Simulation summary

| Crystal | Space group | Theory | Result |
|---|---|---|---|
| Zr2NbCo4Ge4 | #44 | HSE06 | conventional cell volume (Z = 2) 313.1 Å³; volume per atom 14.23 Å³ |
| W3Mo2Ni | #38 | PBEsol | conventional cell volume (Z = 2) 177.5 Å³ |